crystal, space group, theory, real part of the dielectric constant at a wavelength of 633 nm, absorptive part ε2 of the complex permittivity for 633 nm light
Y2PdTe, R-3m, r²SCAN+rVV10, 1.9, 4.1
Y2Zn2Ge3, Cmcm, r²SCAN, 4.7, 19
La3RhPd2Sn3, P-62m, r²SCAN, 4.1, 20
SbAs3, R-3m, r²SCAN+rVV10, 5.4, 24
Sr4PdBi2Sb2, C2/m, r²SCAN+rVV10, 5.7, 17
V3Cr3Mn2, Pmmm, r²SCAN, 11, 22
LaScPd2Ge2, P-3m1, r²SCAN, 3.4, 12
Y4Te3, I-43d, r²SCAN+rVV10, -4.2, 12
elemental silicon (Si), Ia-3, r²SCAN, 25, 4.3
Y3Cu4P4O2, I4/mmm, r²SCAN, 12, 8.0
Hf5RuRh4, P4/mmm, r²SCAN, -2.4, 8.8
Y4GaTeSe2, P2/m, r²SCAN+rVV10, 0.98, 8.5